First-principles data

Within strained cells' stresses (r2SCAN+rVV10), BaCu2SnTe4 (Ama2) (temperature: 300, bands: hse06, carriers: holes, doping: 19) is found to have a longitudinal modulus, as AMSET was given it of 59 GPa.
Within strained cells' stresses (r2SCAN+rVV10), CuMg2InSe4 (I-42m) (temperature: 600, bands: hse06, carriers: electrons, doping: 19) is found to have a longitudinal modulus, as AMSET was given it of 82 GPa.